DFT results

tetragonal TlCu2Se2 (I4/mmm, tetragonal) | PBE | volume of the conventional unit cell (Z = 2): 218.8 Å³ | volume per atom: 21.88 Å³
trigonal MoW3S6Se2 (P3m1, trigonal) | PBE+D3(BJ) | conventional cell volume: 215.4 Å³ | number of formula units Z: 1
Cs2Ag2VTe4 (C222) | r2SCAN+rVV10 | conventional cell volume (Z = 2): 630.5 Å³ | volume per atom: 35.03 Å³
tetragonal Zn2NiRh (P4/mmm, tetragonal) | LDA | conventional cell volume (Z = 1): 48.28 Å³
Na2ThTi3O9 (Pnma) | r2SCAN | volume of the conventional unit cell (Z = 4): 691.8 Å³
trigonal CV2 (P-3m1, trigonal) | OFR2 | cell volume (3 atoms): 32.06 Å³ | volume per atom: 10.69 Å³
monoclinic Zn2SSe (C2, monoclinic) | Stillinger-Weber (force field) | cell volume V: 171.8 Å³ | number of formula units Z: 2
trigonal Pb2GeSe3 (P3m1, trigonal) | PBE | conventional cell volume: 334.1 Å³ | number of formula units Z: 2